First-principles data

Compound	Case	Theory	Remark	Bilayer E$_{bind}$ per unit area [J m⁻²]
SbBiSeTe$_{2}$	2D form, bilayer, 180° twist, Te on top of Te	r2SCAN+rVV10	-	0.170
ZrSeTe	2D form, 180°-twisted bilayer with Te in the hollow position	PBE+D3(BJ)	-	0.484
C	sheet, two layers, parallel, C over a hollow	r2SCAN+rVV10	-	0.318
ZrSSe	sheet, two layers, turned 180°, S over S	PET-MAD-S 1.6+D3(BJ) (machine-learned potential)	-	0.328
AsSbSe2Te	sheet, two layers, parallel, Se over Se	PET-MAD-S 1.6+D3(BJ) (machine-learned potential)	-	0.202
Bi$_{2}$Se$_{2}$Te	2D form, parallel-stacked bilayer, Se on top of Te	r2SCAN+D3(BJ)	-	0.315
WSe2	sheet, two layers, parallel, Se over W	rev-vdW-DF2	doubtful	0.353
Y$_{2}$Te$_{2}$Se	2D form, bilayer, parallel stacking, Te over Te	PET-OMAD-S+D3(BJ) (machine-learned potential)	-	0.435